Q: What does r2SCAN+rVV10 give for AgCuCdGeSe4 (I-4)?
A: The centroid of the Ag-projected phonon DOS is 78 cm-1, the centroid of the Cu-projected phonon DOS is 123 cm-1, the centroid of the Cd-projected phonon DOS is 92 cm-1, the centroid of the Ge-projected phonon DOS is 192 cm-1 and the centroid of the Se-projected phonon DOS is 153 cm-1.

Task: estimate the r²SCAN result for PdBa₃NaO₆ (R3̄c).
Answer: centroid of the Na-projected phonon DOS 206 cm-1, centroid of the Ba-projected phonon DOS 104 cm-1, centroid of the Pd-projected phonon DOS 249 cm-1 and centroid of the O-projected phonon DOS 342 cm-1

Task: estimate the r2SCAN+U result for mullite-type Mn₂NdO₅.
Answer: centroid of the Nd-projected phonon DOS 150 cm-1, centroid of the Mn-projected phonon DOS 314 cm-1 and centroid of the O-projected phonon DOS 453 cm-1

Task: estimate the r²SCAN result for GaBiO₃ (R3c).
Answer: centroid of the Bi-projected phonon DOS 102 cm-1, centroid of the Ga-projected phonon DOS 226 cm-1 and centroid of the O-projected phonon DOS 402 cm-1